Task: estimate the r²SCAN result for Ta2NbRe (space group Fm-3m, no. 225).
Answer: unit cell volume (16 atoms) 270.1 Å³

Task: estimate the r²SCAN result for GaHf3N5 (space group C2/m, no. 12).
Answer: unit cell volume 445.3 Å³ and number of formula units Z 4

Q: What does r2SCAN+rVV10 give for BaScON (space group P4/nmm, no. 129)?
A: The unit cell volume (8 atoms) is 132.6 Å³ and the volume per atom is 16.57 Å³.

Q: What does GGA-PBEsol give for Zn3CdPb4As6Sb2 (space group P1)?
A: The unit cell volume is 457.6 Å³ and the number of atoms in the cell is 16.